First-principles data

r²SCAN+rVV10 run on CuMnIn2Te4 [I-42m] finished: zz component of the Te electric-field-gradient tensor in its principal axis system = -20.0 ×10²¹ V/m², EFG asymmetry parameter η at the Te site = 0.68
r²SCAN run on monoclinic yttrium tin silicide (Y3Sn2Si2) [#12] finished: zz component of the Sn electric-field-gradient tensor in its principal axis system = -13.7 ×10²¹ V/m², EFG asymmetry parameter η at the Sn site = 0.21, zz component of the Si electric-field-gradient tensor in its principal axis system = -3.94 ×10²¹ V/m², EFG asymmetry parameter η at the Si site = 0.18
r²SCAN run on AgBi4F13 [I-4] finished: zz component of the Ag electric-field-gradient tensor in its principal axis system = -7.23 ×10²¹ V/m², EFG asymmetry parameter η at the Ag site = 0.00, zz component of the Bi electric-field-gradient tensor in its principal axis system = -17.4 ×10²¹ V/m², EFG asymmetry parameter η at the Bi site = 0.38, unsigned quadrupole coupling constant (QCC) of Bi = 177 MHz, max. NQR freq. (Bi) = 29.2 MHz
r²SCAN run on Cs2Cd3ScF12 [R-3m] finished: zz component of the Sc electric-field-gradient tensor in its principal axis system = 1.24 ×10²¹ V/m², EFG asymmetry parameter η at the Sc site = 0.00, unsigned quadrupole coupling constant (QCC) of Sc = 6.58 MHz, max. NQR freq. (Sc) = 1.41 MHz
r²SCAN+rVV10 run on HgI2Cl8 [C2/c] finished: zz component of the I electric-field-gradient tensor in its principal axis system = -180 ×10²¹ V/m², EFG asymmetry parameter η at the I site = 0.01, unsigned quadrupole coupling constant (QCC) of I = 2995 MHz, max. NQR freq. (I) = 899 MHz
r²SCAN run on hexagonal strontium gallium nitride (Sr6GaN5) [#193] finished: zz component of the Sr electric-field-gradient tensor in its principal axis system = 6.91 ×10²¹ V/m², EFG asymmetry parameter η at the Sr site = 0.26, unsigned quadrupole coupling constant (QCC) of Sr = 51.0 MHz, max. NQR freq. (Sr) = 8.45 MHz, zz component of the Ga electric-field-gradient tensor in its principal axis system = 20.9 ×10²¹ V/m², EFG asymmetry parameter η at the Ga site = 0.00
r²SCAN run on orthorhombic intermetallic MoPd2Pt3 [#65] finished: zz component of the Mo electric-field-gradient tensor in its principal axis system = 1.80 ×10²¹ V/m², unsigned quadrupole coupling constant (QCC) of Mo = 0.958 MHz, max. NQR freq. (Mo) = 0.257 MHz, zz component of the Pd electric-field-gradient tensor in its principal axis system = -4.52 ×10²¹ V/m², EFG asymmetry parameter η at the Pd site = 0.56
r²SCAN run on Na3Ca2RhO6 [C2/m] finished: zz component of the Ca electric-field-gradient tensor in its principal axis system = 2.53 ×10²¹ V/m², EFG asymmetry parameter η at the Ca site = 0.01, unsigned quadrupole coupling constant (QCC) of Ca = 2.50 MHz, max. NQR freq. (Ca) = 0.536 MHz, zz component of the Rh electric-field-gradient tensor in its principal axis system = 13.3 ×10²¹ V/m², EFG asymmetry parameter η at the Rh site = 0.04
r²SCAN run on tetragonal intermetallic YSc4In5 [#123] finished: zz component of the Y electric-field-gradient tensor in its principal axis system = -0.19 ×10²¹ V/m², EFG asymmetry parameter η at the Y site = 0.00
r²SCAN+rVV10 run on monoclinic potassium sodium lithium iodide (K2Na3LiI6) [#12] finished: zz component of the K electric-field-gradient tensor in its principal axis system = 0.30 ×10²¹ V/m², EFG asymmetry parameter η at the K site = 0.73, unsigned quadrupole coupling constant (QCC) of K = 0.436 MHz, max. NQR freq. (K) = 0.237 MHz, zz component of the Li electric-field-gradient tensor in its principal axis system = 0.016 ×10²¹ V/m², EFG asymmetry parameter η at the Li site = 0.26
r²SCAN+rVV10 run on monoclinic La6SnAs2Te3 [#12] finished: zz component of the Sn electric-field-gradient tensor in its principal axis system = 1.68 ×10²¹ V/m², EFG asymmetry parameter η at the Sn site = 0.14, zz component of the As electric-field-gradient tensor in its principal axis system = 1.10 ×10²¹ V/m², EFG asymmetry parameter η at the As site = 0.90, unsigned quadrupole coupling constant (QCC) of As = 8.24 MHz, max. NQR freq. (As) = 4.64 MHz
r²SCAN run on tetragonal radium nickel nitride (Ra2NiN2) [#139] finished: zz component of the Ra electric-field-gradient tensor in its principal axis system = 27.5 ×10²¹ V/m², EFG asymmetry parameter η at the Ra site = 0.07, zz component of the Ni electric-field-gradient tensor in its principal axis system = -2.89 ×10²¹ V/m², EFG asymmetry parameter η at the Ni site = 0.01, unsigned quadrupole coupling constant (QCC) of Ni = 11.3 MHz, max. NQR freq. (Ni) = 5.65 MHz